First-principles data

- Mn5MoV4 in P4/mmm, No. 123: DFT (r2SCAN) elastic stiffness constant C11 176 GPa, elastic stiffness constant C12 41.2 GPa, elastic stiffness constant C13 61.0 GPa, elastic stiffness constant C33 202 GPa, elastic stiffness constant C44 77.8 GPa, elastic stiffness constant C66 79.8 GPa